First-principles data

## film of tetragonal RbAlF4 (001) on orthorhombic NaAlF4 (010)
r²SCAN+rVV10 results
separation work: 0.272 J/m²
closest atomic contact across the interface: 2.39 Å
interface dipole: -0.921 eV

## Si2N2O (110) with a Sb (0001) overlayer
r²SCAN+rVV10 results
remark: this method failed its lab check
ideal work of separation (W_sep): 0.65 J/m²
min(W_sep, 2γ_metal): 0.60 J/m²
contact angle θ: 0 deg

## bilayer LiAuI4
r²SCAN+rVV10 results
interfacial work of separation: 0.256 J/m²
shear stiffness per unit area: 17.0 GPa/nm
vertical separation Δz from the lower layer's top atom to the upper layer's bottom atom: 2.86 Å

## film of hexagonal NbN (10-10) on monoclinic Pt6Si5 (001)
r²SCAN+rVV10 results
separation work: 2.24 J/m²
closest atomic contact across the interface: 1.79 Å
work function of NbN minus that of Pt6Si5: 0.23 eV

## film of body-centered cubic Na (110) on tetragonal Hf3Si2 (110), lattice match 3
r²SCAN+rVV10 results
separation work: 1.64 J/m²
closest atomic contact across the interface: 3.00 Å
work function of Na minus that of Hf3Si2: -1.51 eV

## film of cubic PbS (100) on hexagonal CdS (10-10), lattice match 3
r²SCAN+rVV10 results
separation work: 0.468 J/m²
closest atomic contact across the interface: 2.65 Å
interface dipole: -0.917 eV

## Fm-3m Pt(110) on Ia-3 Y2O3(110)
r²SCAN+rVV10 results
remark: this method failed a lab check: work of separation
separation work: 1.88 J/m²

## film of hexagonal NbAu2 (10-10) on cubic TaIr3 (111)
r²SCAN+rVV10 results
separation work: 5.39 J/m²
closest atomic contact across the interface: 2.61 Å
work function of NbAu2 minus that of TaIr3: -1.34 eV

## NbC (001) with an In (101) overlayer
r²SCAN+rVV10 results
ideal work of separation (W_sep): 1.19 J/m²
min(W_sep, 2γ_metal): 1.03 J/m²
contact angle θ: 0 deg
interface distance d_int: 2.56 Å

## film of hexagonal Pt2Ge (11-21) on tetragonal KAgO (101)
r²SCAN+rVV10 results
remark: this method failed a lab check: work of separation
separation work: 1.30 J/m²

## Fm-3m RbF(100) on I4/mmm K2MgH4(001)
r²SCAN+rVV10 results
separation work: 0.454 J/m²
closest atomic contact across the interface: 2.73 Å
interface dipole: -0.577 eV

## film of trigonal MgBr2 (0001) on cubic Cs2TeCl6 (111)
r²SCAN+rVV10 results
separation work: 0.216 J/m²
closest atomic contact across the interface: 3.82 Å
interface dipole: 0.0706 eV

## Fm-3m Au(100) on Pnma ZrGe(001)
r²SCAN+rVV10 results
separation work: 2.44 J/m²
closest atomic contact across the interface: 2.54 Å
work function of Au minus that of ZrGe: 1.36 eV

## ScN (001) with a Ta (110) overlayer
r²SCAN+rVV10 results
remark: this method failed its lab check
ideal work of separation (W_sep): 2.11 J/m²
min(W_sep, 2γ_metal): 2.11 J/m²
contact angle θ: 105 deg

## film of orthorhombic Pd2B (101) on rhombohedral Sb2Te3 (0001)
r²SCAN+rVV10 results
remark: this method failed a lab check: work of separation
separation work: 0.953 J/m²

## Sn-terminated Ti2SnC (0001) with a RuAl (110) overlayer
r²SCAN+rVV10 results
remark: this method failed its lab check
ideal work of separation (W_sep): 2.96 J/m²
min(W_sep, 2γ_metal): 2.96 J/m²
contact angle θ: 85 deg